According to vdW-DF-C09, Na2Li2CaBi2 [R-3m, No. 166] has a softest optical mode frequency at q = 0 (negative if unstable) of 53.24 cm⁻¹.

According to DFT (r2SCAN), L12 FeNi3 [Pm-3m, No. 221] has an average linear thermal expansion coefficient at 300 K of 10.3 ppm/K, a linear thermal expansivity α averaged over the range 300–1000 K of 11.0 ppm/K, a full-QHA average linear expansion coefficient α at 300 K of 10.9 ppm/K, a mode-averaged Grüneisen parameter ⟨γ⟩ at T = 300 K of 1.81, an isochoric temperature derivative of pressure at 300 K of 6.4 MPa/K and a ΔV_ZP/V_static of 0.52 % of volume.

According to r²SCAN+rVV10, BaAu2S2 [I4_1/amd, No. 141] has a valence-band hole effective mass within the ab plane of 0.59 m0 and a hole effective mass along c of 2.6 m0.

According to DFT (r2SCAN), Zr5Pb3Sb [P6_3/mcm, No. 193] has a lightness (L*) of 72, a color coordinate a* of 4, a CIELAB b* of -3 and a C*_ab of 5.

At the the study of a defect (r²SCAN, against HSE06's band edges) level, Al_Ti in Ti3O3N2 [Amm2, No. 38] shows a ΔE_f of the defect at midgap under optimal growth conditions for its formation of 1.68 eV.

According to DFT (r2SCAN), Nd5As2O10Cl [C2/m, No. 12] has a static dielectric constant of 22.

According to BEEF-vdW, on RPBE's structures, the (0 1 0) surface of Ta3V7Si6 [Cm, No. 8] (slab: large) has an E_ads of CO (BEEF-vdW) of -2.27 eV.

According to DFT (r2SCAN), B2 MgAg [Pm-3m] has a shear modulus μ of 32 GPa and a Young's modulus E of 83 GPa.